According to r2SCAN+rVV10, BaAgBSe3 (space group C2/m, no. 12) has a mean Bader charge (Ag) of 0.24 e, a mean Bader charge (Ba) of 1.50 e, a mean Bader charge (B) of 0.88 e and a mean Bader charge (Se) of -0.87 e.
According to r²SCAN, Ta3Mo3B4 (space group Amm2) has a mean Bader charge (Ta) of 1.32 e, a mean Bader charge (Mo) of 0.31 e and a mean Bader charge (B) of -1.22 e.
According to r²SCAN, Ni25Ge9 (space group P-3, no. 147) has a mean Bader charge (Ni) of -0.05 e and a mean Bader charge (Ge) of 0.14 e.
At the r²SCAN level, Ni5PdP2 (space group Immm) shows a mean Bader charge (Ni) of 0.11 e, a mean Bader charge (Pd) of 0.05 e and a mean Bader charge (P) of -0.30 e.
According to r2SCAN+U, Rb4La3PuO8 (space group R-3m, no. 166) has a mean Bader charge (Rb) of 0.80 e, a mean Bader charge (La) of 2.04 e, a mean Bader charge (Pu) of 2.03 e and a mean Bader charge (O) of -1.42 e.
According to r2SCAN+U, RbFeCrF6 (space group C2) has a mean Bader charge (Rb) of 0.94 e, a mean Bader charge (Fe) of 1.60 e, a mean Bader charge (Cr) of 2.05 e and a mean Bader charge (F) of -0.76 e.
According to r²SCAN, Ti8FeNi3 (space group P4/mmm, no. 123) has a mean Bader charge (Ti) of 0.77 e, a mean Bader charge (Fe) of -1.50 e and a mean Bader charge (Ni) of -1.42 e.
At the r²SCAN level, Sr2Pt4In3Sb (space group P-4m2, no. 115) shows a mean Bader charge (Sr) of 1.47 e, a mean Bader charge (Pt) of -1.22 e, a mean Bader charge (In) of 0.57 e and a mean Bader charge (Sb) of 0.24 e.
At the r²SCAN level, Ni9Ge2Sb (space group P4/mmm, no. 123) shows a mean Bader charge (Ni) of -0.09 e, a mean Bader charge (Ge) of 0.20 e and a mean Bader charge (Sb) of 0.38 e.
At the r²SCAN level, La2Rh4PtB4 (space group Fmmm, no. 69) shows a mean Bader charge (La) of 1.56 e, a mean Bader charge (Rh) of -0.45 e, a mean Bader charge (Pt) of -0.88 e and a mean Bader charge (B) of -0.11 e.
At the r²SCAN level, CaGa3Ge (space group Cm, no. 8) shows a mean Bader charge (Ca) of 1.39 e, a mean Bader charge (Ga) of -0.19 e and a mean Bader charge (Ge) of -0.81 e.
At the r²SCAN level, LaBiCu2O2S2 (space group P4mm, no. 99) shows a mean Bader charge (La) of 2.03 e, a mean Bader charge (Bi) of 1.86 e, a mean Bader charge (Cu) of 0.45 e, a mean Bader charge (O) of -1.29 e and a mean Bader charge (S) of -1.10 e.
At the r²SCAN level, Pd4Pt5Zn2 (space group C2/m) shows a mean Bader charge (Pd) of -0.02 e, a mean Bader charge (Pt) of -0.24 e and a mean Bader charge (Zn) of 0.64 e.
According to r²SCAN, Sr3Rh2 (space group Cmmm, no. 65) has a mean Bader charge (Rh) of -1.37 e.
According to r2SCAN+U, NaCaMgCrSi4O12 (space group C2, no. 5) has a mean Bader charge (Na) of 0.89 e, a mean Bader charge (Ca) of 1.63 e, a mean Bader charge (Mg) of 1.77 e, a mean Bader charge (Cr) of 1.95 e, a mean Bader charge (Si) of 3.32 e and a mean Bader charge (O) of -1.63 e.
According to r²SCAN, RhGeTe (space group P21/c) has a mean Bader charge (Rh) of -0.37 e, a mean Bader charge (Ge) of 0.42 e and a mean Bader charge (Te) of -0.04 e.